Computed values

Calculations on TiSi (010) (Cmcm) (9.3 Å thick) with vdW-DF2 yield a surface energy of 1.5 J/m2.
Calculations on the (110) surface of ZrNi3Zn9 (C2/m) (no spin) with r2SCAN yield a surface energy of 1.6 J/m2.
Calculations on GeS2-II (110) with r2SCAN+rVV10 yield a surface energy of 0.6 J/m2.
With r2SCAN, we obtain for the (11-23) surface of Ta2Co3Si (P63/mmc) a surface energy of 2.9 J/m2.
With r2SCAN, we obtain for WMo7 (321) (Im-3m) a surface energy of 3.3 J/m2.
Calculations on Hf3Ti2Sb3 (0001) (P63/mcm) with r2SCAN yield a surface energy of 1.1 J/m2.
Calculations on NiAs-type PtPb (21-30) with r2SCAN yield a surface energy of 0.8 J/m2.
Calculations on the (112) surface of Co3Pt8 (C2/m) with r2SCAN yield a surface energy of 1.9 J/m2.